First-principles data

Sr$_2$FeO$_3$ (Immm) by r2SCAN+U => electron DOS mass m$_{de}$ 1.4 m_0, effective DOS N$_c$ (T = 300 K) 3.9e+19 cm^-3, ΔE to next CB (same spin) 1.06 eV, hole eff. mass 1.8 m_0, m$_{dh}$* 5.1 m_0, 300 K effective density of valence-band states N$_V$ 2.9e+20 cm^-3
RbAgF3 (I4/mcm) by r2SCAN + spin-orbit coupling (remark: The undoped crystal's own electrons and holes change the coefficient by 10 μV/K or more up to 10²¹ per cm³ at 300 K, up to 10²¹ at 600 K and up to 10²¹ at 900 K, and the second set's often at heavier doping and lower temperature too. Those values, of which some even have their sign reversed, hang on the overlap, and on giving electrons and holes the same relaxation time. r2SCAN can close a real gap. HSE06 gives these bands no gap) => intrinsic σ/τ at 300 K 130 ×10¹⁸ per Ω m s, intrinsic σ/τ at 600 K 130 ×10¹⁸ per Ω m s, intrinsic σ/τ at 900 K 130 ×10¹⁸ per Ω m s
YMg11Al (C2/m) by r2SCAN => width of the hyperbolic region 0.00 eV, interband ε$_2$ averaged over 800–2500 nm 65
Gd$_3$Sn$_7$ (Cmmm) by r2SCAN => ρ × λ (worst axis) 46.6 ×10⁻¹⁶ Ω m²
Ac$_6$WO$_{12}$ (R-3) by r2SCAN => theoretical min. direct gap 3.49 eV, theoretical SOC-corrected band gap 3.30 eV
CoIn$_2$ (P4/mmm) by PET-OMat-S (machine-learned potential) => bulk modulus K 89 GPa
La$_3$Ni$_2$ (C2/m) by r2SCAN => shear modulus 12.5 GPa, elastic modulus (E) 34.1 GPa, Poisson's ratio (μ) 0.36, ρ 6.81 g/cc, B 39.9 GPa, elastic anisotropy index Aᵁ 1.4
Rb$_2$LaCeO$_4$ (P2/m) by r2SCAN+U shifted to the HSE06 gap => refractive index at 589 nm normal to the ab plane 1.84, b-axis refractive index at 589 nm 1.91, n (E ∥ a, λ = 589 nm) 1.91
CsRbMgPb (Ama2) by r2SCAN => average volume per atom 46.8 Å3/atom
LiCa$_7$Ge$_3$H$_3$ (Pnma), hydrogen vacancy, Wyckoff position 4c at (0.25, 0.25, 0.04), growth conditions giving the defect its lowest formation energy by r2SCAN with HSE06 band edges => energy of formation for net charge +1 with the electron chemical potential at the VBM -0.23 eV, energy of formation for net charge 0 with the electron chemical potential at the VBM 0.23 eV, energy of formation for net charge -1 with the electron chemical potential at the VBM 1.41 eV
Mg$_2$Rh$_5$InB$_2$ (P4/mbm) by r2SCAN => mean net atomic charge of Mg from Bader analysis 1.63 e, mean net atomic charge of Rh from Bader analysis -0.76 e, mean net atomic charge of In from Bader analysis 0.49 e, mean net atomic charge of B from Bader analysis 0.01 e
MoCl$_4$ (P-31m) by r2SCAN+U+rVV10 => effective mass of conduction electrons within the a–b plane 9.4 m_0, effective electron mass in the c direction 43 m_0